DFT results

HfZrSnS₆ [R3], 2D sheet, thickness 1 layer; SevenNet-l3i5+D3(BJ) (machine-learned potential); cleavage energy: 0.4 J m-2
Ga₆Te₃SeS₂ [Cm], 2D sheet, N = 2 layers; r2SCAN+D3(BJ); cleavage energy: 0.2 J m-2